Computed values

Within r²SCAN+U, Co(BF<sub>4</sub>)F in C2/c is found to have a logarithmic derivative of the magnetic moment with respect to volume of 0.01 and a B of 23.7 GPa.
Within r2SCAN, RhPdZnAl in P4mm (external pressure of 6 GPa) is found to have a theoretical bandgap energy of 0.00 eV.
Within r2SCAN, Ca<sub>4</sub>Cu<sub>2</sub>Zn<sub>3</sub> in C2/m is found to have a real permittivity ε′ at 633 nm of -12 and an imaginary part of the dielectric constant at a wavelength of 633 nm of 8.1.
Within vdW-DF3-opt1, K2ScH5 in P4/mmm is found to have a lowest zone-centre optic mode frequency (negative when imaginary) of -131.5 1/cm.
The (100) face of Cs<sub>2</sub>IrClBr<sub>5</sub> in I4mm (slab thickness = 14.7 Å) was studied in BEEF-vdW, where its total magnetic moment per atom equals 0.11 Bohr magnetons per atom.
CaNi<sub>3</sub>Ge<sub>2</sub> in P6/mmm was studied in r2SCAN, where its average volume per atom equals 14.9 Å³/atom.
MgZn<sub>2</sub>In<sub>2</sub>Se<sub>6</sub> in P1 was studied in PBEsol, where its lowest zone-centre optic mode frequency (negative when imaginary) equals 43.28 1/cm.
CsLaTe2 in R-3m was studied in r²SCAN+rVV10, where its ΔE<sub>hull</sub> equals 0.0 meV/atom, its cohesive energy equals 4.26 eV per atom, its calculated density equals 5.10 g/cm3 and its E<sub>form</sub> (SOC) equals -1.754 eV per atom.